{"compound": "Ag1 La2 Ru1", "space_group": "P2/m", "method": "r²SCAN", "plasma frequency ωp [eV]": 4.04, "RMS Fermi velocity [×10⁵ m/s]": 5.20, "λ × ρ0 [×10⁻¹⁶ Ω m²]": 16.3, "minimum plasma energy ħω_p [eV]": 3.64, "highest plasma frequency ωp in any direction [eV]": 4.66, "ρλ product along the best axis [×10⁻¹⁶ Ω m²]": 12.9}
{"compound": "Al1 Rh1 Ru1 Ti1", "space_group": "F-43m", "system": "n-type conduction", "method": "r2SCAN with spin–orbit coupling", "remark": "The undoped crystal's own electrons and holes change the coefficient by 10 μV/K or more up to 10¹⁹ per cm³ at 300 K, up to 10²⁰ at 600 K and up to 10²¹ at 900 K, and the second set's often at heavier doping and lower temperature too. Those values hang on the gap, and on giving electrons and holes the same relaxation time. HSE06 gives these bands a gap of 0.45 eV", "Seebeck coefficient at 600 K and a carrier concentration of 1e+18 cm⁻³ [uV/K]": -23, "Seebeck coefficient at 600 K and a carrier concentration of 1e+19 cm⁻³ [uV/K]": -42, "Seebeck coefficient at 600 K and a carrier concentration of 1e+20 cm⁻³ [uV/K]": -165, "Seebeck coefficient at 600 K and a carrier concentration of 1e+21 cm⁻³ [uV/K]": -105}
{"compound": "Rb7TeCl5", "space_group": "Cmcm", "method": "r2SCAN+rVV10", "energy above the ground-state hull [meV atom⁻¹]": 33, "cohesive energy per atom [eV/atom]": 3.14, "theoretical density [g/cc]": 3.03, "formation enthalpy with spin-orbit coupling [eV/atom]": -1.997}
{"compound": "Hf3 N2 O3", "space_group": "Cm", "system": "at 600 K", "method": "r²SCAN", "phonon frequency below which 50% of the heat is carried for a grain size of 100 nm [1/cm]": 75, "phonon frequency below which 90% of the heat is carried for a grain size of 100 nm [1/cm]": 204}
{"compound": "Au4 Nb3", "space_group": "I4/mmm", "method": "r²SCAN", "enthalpy of formation [eV/atom]": -0.1}
{"compound": "BaS (100)/SiB3 (100) interface", "method": "r2SCAN+rVV10 with HSE06 band edges", "valence-band offset (BaS minus SiB3) [eV]": -1.43, "conduction-band offset (BaS minus SiB3) [eV]": -0.556}
{"compound": "Ag2BaS2 (10-11) with a triclinic HfZrO4 (101) [baddeleyite (-101)] overlayer", "method": "r2SCAN+rVV10", "ideal work of separation (W_sep) [J m⁻²]": 0.87, "smallest cross-interface atomic separation [Å]": 2.42, "interface dipole Δ [eV]": 0.96}
{"compound": "Au1 Rh2 Zr1", "space_group": "P4/mmm", "method": "r²SCAN", "L* (CIELAB colour)": 81, "color coordinate a*": -2, "CIELAB b*": -2, "C* (CIELAB color)": 3}